DFT (r2SCAN) gives ZrNa<sub>2</sub>Si<sub>4</sub>O<sub>11</sub> [C2/c] a r2SCAN gap without the coupling of 5.29 eV. DFT (r2SCAN) predicts that Sr2Ge3O8 [C2/m] has a r2SCAN gap without the coupling of 3.51 eV. DFT (r2SCAN) gives luzonite-type In<sub>0.25</sub>Ga<sub>0.75</sub>P [P-43m] a r2SCAN gap without the coupling of 1.60 eV. DFT (r2SCAN) predicts that C<sub>12</sub>H<sub>22</sub>ClNO<sub>4</sub> [P2<sub>1</sub>] has a r2SCAN gap without the coupling of 5.04 eV. DFT (r2SCAN) predicts that W<sub>2</sub>InAgO<sub>8</sub> [C2/c] has a r2SCAN gap without the coupling of 2.21 eV. Experiment gives W2InAgO8 (phase not stated) a band gap of 3.12 eV. DFT (r2SCAN) gives LiCuSn2Cl6 [R3] a r2SCAN gap without the coupling of 2.34 eV. DFT (r2SCAN) gives SnPdCa<sub>2</sub>O<sub>6</sub> [P2<sub>1</sub>/c] a r2SCAN gap without the coupling of 1.35 eV. DFT (r2SCAN) predicts that Ba8RhP3Cl4 [R-3m] has a r2SCAN gap without the coupling of 1.64 eV. DFT (r2SCAN) gives ordered CsNa<sub>0.5</sub>Li<sub>0.5</sub>Te [P-4m2] a r2SCAN gap without the coupling of 2.77 eV. DFT (r2SCAN) gives InLiGe<sub>2</sub>O<sub>6</sub> [C2/c] a r2SCAN gap without the coupling of 3.32 eV. DFT (r2SCAN) gives Pb<sub>3</sub>Te<sub>2</sub>I<sub>2</sub> [C2/m] a r2SCAN gap without the coupling of 1.48 eV. DFT (r2SCAN) predicts that CdSbO<sub>2</sub>Cl [P2<sub>1</sub>/m] has a r2SCAN gap without the coupling of 2.88 eV. DFT (r2SCAN) predicts that CaMgSn [P4/nmm] has a r2SCAN gap without the coupling of 0.09 eV. DFT (r2SCAN) predicts that AuSbSe<sub>3</sub> [C2/m] has a r2SCAN gap without the coupling of 0.24 eV. DFT (r2SCAN) predicts that Pb<sub>2</sub>TlKCl<sub>6</sub> [R3] has a r2SCAN gap without the coupling of 3.69 eV. DFT (r2SCAN) predicts that Zr<sub>3</sub>YF<sub>15</sub> [P-1] has a r2SCAN gap without the coupling of 6.55 eV. DFT (r2SCAN) gives CdNa<sub>4</sub>Ge<sub>2</sub>Se<sub>6</sub> [C2] a r2SCAN gap without the coupling of 2.33 eV. DFT (r2SCAN) gives NiBaC<sub>2</sub> [Amm2] a r2SCAN gap without the coupling of 0.42 eV. DFT (r2SCAN) predicts that cesium yttrium pyrophosphate [P21/c] has a r2SCAN gap without the coupling of 5.90 eV. DFT (r2SCAN) predicts that K3Sn2Br7 [I4/mmm] has a r2SCAN gap without the coupling of 0.98 eV. DFT (r2SCAN) predicts that BeCa<sub>2</sub>N<sub>2</sub> [I4/mmm] has a r2SCAN gap without the coupling of 1.47 eV. DFT (r2SCAN) predicts that C10H8N2S [P-1] has a r2SCAN gap without the coupling of 3.22 eV. DFT (r2SCAN) predicts that C<sub>13</sub>H<sub>21</sub>NO<sub>4</sub>S [C2] has a r2SCAN gap without the coupling of 5.46 eV. DFT (r2SCAN) predicts that C<sub>2</sub>H<sub>5</sub>Li<sub>2</sub>NO<sub>6</sub>S [Pna2<sub>1</sub>] has a r2SCAN gap without the coupling of 5.94 eV.